Computed values

Cd2SSe (R3m); DFT (LDA); energy of formation: -0.43 eV per atom
SrMg5Au2 intermetallic (Immm); DFT-r2SCAN; unscreened plasma energy of free electrons: 5.55 eV; least unscreened plasma energy over polarisations: 5.14 eV; lowest plasmon: 9.66 eV; plasmonic quality −ε1/ε2 at 633 nm: 1.2; sunlight absorbed by an opaque piece: 23 %; daylight through a 10 nm film: 33 %
AgP2 (silver diphosphide) (P21/c), positive charge carriers (holes); r2SCAN + spin-orbit coupling (remark: The undoped crystal's own electrons and holes change the coefficient by 10 μV/K or more up to 10¹⁸ per cm³ at 900 K, and the second set's often at heavier doping and lower temperature too. Those values hang on the gap, and on giving electrons and holes the same relaxation time. r2SCAN usually makes a gap too narrow. HSE06 gives these bands a gap of 1.23 eV); highest power factor over relaxation time (with a coefficient of at least 100 microvolt per K, 300 K): 3.5 ×10¹⁰ W/(m K² s); highest power factor over relaxation time (with a coefficient of at least 100 microvolt per K, 600 K): 29 ×10¹⁰ W/(m K² s)
hexagonal magnesium diboride; DFT-PBEsol; density of states within about 0.4 eV of the Fermi level: 0.231 states/eV per atom
H1 O3 Ta1 (P1); DFT-r2SCAN; energy of formation: -2.46 eV per atom
C12H8CoN4O2 (P21/c); r2SCAN+rVV10; quadrupole coupling size (O): 6.88 MHz; highest NQR line (O): 1.83 MHz
PdGeS3 (C2/m); r2SCAN+rVV10 with HSE06 band edges; p type limit above valence band: 0.05 eV; n type limit below conduction band: -0.12 eV
ordered Cd0.25Zn0.75Te (P-43m), CB electrons; r2SCAN + spin-orbit coupling; Seebeck coefficient at 300 K (doping 1e+18 per cm³): -218 μV/K; Seebeck coefficient at 300 K (doping 1e+19 per cm³): -74 μV/K; Seebeck coefficient at 300 K (doping 1e+20 per cm³): -26 μV/K
o-hafnium(IV) oxide (Pca21), F_O-Sr_Hf pair; DFT-r2SCAN; lowest energy found relative to the nearest pair (charge -1, 4.8 Å apart): 0.44 eV; lowest energy found relative to the nearest pair (charge -1, 4.94 Å apart): 0.51 eV
calcium yttrium sulfide CaYS2 (P4/mmm); DFT-PBEsol (remark: without LO-TO splitting); top optical phonon: 303 cm⁻¹
NaSc2ZrO2N2 (R-3m); DFT-PBEsol; density: 4.75 g/cm³; energy above competing phases: 20 meV/atom; states at Fermi level: 0.12 per eV per atom
Cs2B6H6 (Fm-3m); r2SCAN + spin-orbit coupling; valence split off energy: 0.10 eV; valence spin splitting: 0.00 meV; valence spin splitting coefficient α: 0.00 eV Å; conduction spin splitting: 0.00 meV; conduction spin splitting coefficient α: 0.00 eV Å
ternary skutterudite Rh2Ge3Se3 (R-3), Cl on Se's site, site 18f at 0.02 0.19 0.33, in the growth that favours it most; r2SCAN with HSE06 band edges; formation energy with Fermi level at valence band top (charge +1): 0.74 eV; formation energy with Fermi level at valence band top (charge 0): 1.67 eV
titanium niobium carbide Ti3NbC4 (R-3m); DFT-HSE06; elastic constant C33: 563.1 GPa; elastic constant C44: 215.0 GPa; Poisson's ratio (Hill average): 0.201; longitudinal speed of sound in a polycrystal: 10.02 km/s; transverse speed of sound in a polycrystal: 6.130 km/s; elastic Debye temperature: 927.6 K
strontium molybdenum oxide SrMo2O7 (Pa-3); DFT-r2SCAN; density: 2.61 g/cm³; energy above competing phases: 72 meV/atom; cohesive energy: 5.71 eV/atom
Te4Bi3AsSe2 (Cm); PET-OMat-S+D3(BJ) (machine-learned potential); lowest optical phonon at the zone centre (negative if imaginary): 38.94 cm⁻¹
Cu2 Ga2 S3 Te1 (C2), Mg_Cu, at the defect's most favorable μ limit; r2SCAN with HSE06 band edges (remark: further charges may be stable); formation energy with Fermi level at valence band top (charge +1): -0.23 eV; formation energy with Fermi level at valence band top (charge -1): 3.14 eV
cesium rubidium osmium oxide Cs3Rb2OsO6 (C2/m); DFT-r2SCAN; energy of formation: -1.47 eV per atom
Nb3Sc on amorphous SiO2; r2SCAN with HSE06 band edges (remark: a learned potential made the glass; doubtful); hole barrier: 5.661 eV
ordered Ga0.4Al0.6As (C2); DFT-r2SCAN; lattice constant a: 12.68 Å; lattice constant b: 5.673 Å; lattice constant c: 8.969 Å; density: 4.329 g/cm³; mean distance to the nearest neighbour: 2.455 Å; β of the conventional cell: 135.0 °
NbMn2Ni9 (P4/mmm); DFT-r2SCAN; bulk modulus: 199 GPa
Ag2 Ba2 F2 Se1 Te1 (P4mm); DFT-r2SCAN; rms displacement along one axis at 0 K (Ag): 0.055 Å; rms displacement along one axis at 0 K (Ba): 0.039 Å; rms displacement along one axis at 0 K (Te): 0.041 Å; rms displacement along one axis at 0 K (Se): 0.047 Å; rms displacement along one axis at 0 K (F): 0.067 Å
BaLiSi (P63/mmc); DFT-r2SCAN (remark: doubtful: it relaxed to a cell whose proportions differ from the given one's by over 8%); volume: 29.3 Å³ per atom
strontium tin nitride SrSnN2 (I-42d); DFT-HSE06; calculated band gap: 2.18 eV